{"formula": "Ca2RhPdN", "sg": "#123", "xc": "r²SCAN", "resistivity times mean free path along worst axis [×10⁻¹⁶ Ω m²]": 33.2}